When Pt3FeNi4 [Pmm2] is calculated with HSE (remark: doubtful), the unit cell volume (8 atoms) is 105.8 Å³.
We ran HSE on LaNiAl2 [Cmcm] and found that its cell volume V (Z = 4) is 316.3 Å³.
We ran r2SCAN+rVV10 on Hf3TaC4 [Cmmm] and found that its conventional cell volume (Z = 2) is 192.0 Å³ and its volume per atom is 12.00 Å³.
When Ag3Sn2 [C2/m] is calculated with GGA-PBEsol, the volume of the unit cell (Z = 2) is 209.6 Å³ and the volume per atom is 20.96 Å³.
When La7Ni3 [P63mc] is calculated with r²SCAN, the conventional cell volume (Z = 2) is 568.8 Å³.
When GeO2 [C2221] is calculated with PET-MAD-S 1.6+D3(BJ) (machine-learned potential), the volume of the unit cell (24 atoms) is 377.7 Å³.
We ran r2SCAN+D3(BJ) on TaW5Li4 [Cmmm] and found that its volume of the conventional unit cell (20 atoms) is 309.1 Å³.
When Sr2MgWO6 [I4/m] is calculated with DFT-LDA, the unit cell volume is 238.8 Å³ and the number of atoms in the cell is 20.
We ran PET-MAD-S 1.6 (machine-learned potential) on Ag3Al4 [Amm2] and found that its cell volume V is 235.5 Å³, its number of formula units Z is 2 and its volume per atom is 16.82 Å³.
We ran GGA-PBEsol on W2Mo3Ni [Cm] and found that its unit cell volume (12 atoms) is 178.4 Å³ and its volume per atom is 14.86 Å³.
When YGa2AlP4 [Pm] is calculated with GGA-PBEsol, the cell volume is 180.9 Å³ and the number of atoms in the cell is 8.
We ran SCAN+rVV10 on C3H12InN [R3m] (remark: doubtful: it relaxed to a cell whose proportions differ from the given one's by over 8%) and found that its unit cell volume (hexagonal axes, 51 atoms) is 505.9 Å³ and its volume per atom is 9.920 Å³.